Task: estimate the DFT (r2SCAN) result for B20 MnGe.
Answer: lowest optical phonon at the zone centre (negative if imaginary) 112.8 cm⁻¹

Q: What does DFT (r2SCAN) give for NaCd2AlSe4 (I-4, #82) (at 2 GPa)?
A: The lowest optical phonon at the zone centre (negative if imaginary) is 39.95 cm⁻¹, the mean electronic relative permittivity is 5.234, the long-wavelength refractive index (mean over directions) is 2.288 and the birefringence (extraordinary less ordinary index) is -0.016.